- Mg2NiIn8 (P4/mmm): r²SCAN, quasi-harmonic to first order direction-averaged linear expansion coefficient α_L(300 K) computed with the r2SCAN functional 27.8 ppm/°C, average Grüneisen parameter at room temperature (r2SCAN) 2.34, constant-volume thermal pressure coefficient at room temperature from the r2SCAN functional 4.19 MPa/K